Calculated properties

* Hg3V2O6 in P21/c, monoclinic: hybrid DFT (HSE06) complexity factor of the holes in HSE06 7.5, hole mass in HSE06, in the lightest direction 0.31 mₑ, least vertical distance from the holes' band to the next, near its edge, in HSE06 0.00 eV, assured complexity factor of the holes in HSE06 7.5, assured density-of-states mass of the holes in HSE06 3.07 mₑ